* NaLi3Th2Se6 (space group C2/m): r2SCAN hole effective mass along [001] 0.39 m0, b-axis hole effective mass 4.1 m0
* C32H24Cl2Cu2N4O6 (space group P-1, No. 2): r2SCAN+rVV10 mh* at 15° from [011] 22 m0